Simulation summary

formula & symmetry & theory & result \\
\hline
cubic AuSbAs & P213 & GGA-PBEsol & conventional cell volume (Z = 4) 267.0 Å³; volume per atom 22.25 Å³ \\
orthorhombic InTiMo2O6 & Amm2 & r²SCAN & volume of the conventional unit cell 285.2 Å³; number of atoms in the cell 20 \\